Simulation summary

At the DFT (r2SCAN) level, PuCa6O8 [Fm-3m] shows an E_hull of 76 meV/atom, a cohesive energy Ec of 5.78 eV/atom, a ρ of 4.53 g/cm³ and a formation energy per atom including spin-orbit coupling of -3.225 eV/atom.

According to r²SCAN+U, Fe5O8 [C2/m] has an E_hull of 83 meV/atom and a ρ of 4.82 g/cm³.

According to DFT (r2SCAN), In2PbO5 [Cmcm] has an E_hull of 43 meV/atom, a cohesive energy Ec of 4.20 eV/atom, a ρ of 7.18 g/cm³ and a formation energy per atom including spin-orbit coupling of -1.443 eV/atom.

According to r²SCAN+U, PuLiCs2Br6 [P-3m1] has an E_hull of 11 meV/atom and a ρ of 4.56 g/cm³.

According to DFT (r2SCAN), TaPmCa2O6 [Pc] (remark: 4f levels left out) has an E_hull of 0.0 meV/atom, a ρ of 6.25 g/cm³ and a formation energy per atom including spin-orbit coupling of -3.425 eV/atom.

According to r²SCAN+rVV10, ZrRb2CsCl8 [P2/m] has an E_hull of 48 meV/atom, a cohesive energy Ec of 3.72 eV/atom and a ρ of 3.15 g/cm³.

According to r²SCAN+rVV10, Na2PSe2S [C2/m] has an E_hull of 7 meV/atom, a cohesive energy Ec of 3.27 eV/atom and a ρ of 3.03 g/cm³.

At the r²SCAN+U level, Ce2BaO4 [Pnma] shows an E_hull of 0.0 meV/atom and a ρ of 6.54 g/cm³.

At the DFT (r2SCAN) level, RhK5O4F2 [Amm2] shows an E_hull of 65 meV/atom, a cohesive energy Ec of 3.67 eV/atom and a ρ of 2.88 g/cm³.

According to r²SCAN+rVV10, C20H22CuN4O8 [P-1] has an E_hull of 159 meV/atom, a cohesive energy Ec of 4.96 eV/atom and a ρ of 1.78 g/cm³.

At the DFT (r2SCAN) level, NiNaH3 [Pm-3m] shows an E_hull of 0.0 meV/atom, a cohesive energy Ec of 2.78 eV/atom and a ρ of 3.60 g/cm³.

According to r²SCAN+rVV10, C10H13CuN3O6 [P-1] has an E_hull of 239 meV/atom, a cohesive energy Ec of 4.73 eV/atom and a ρ of 1.92 g/cm³.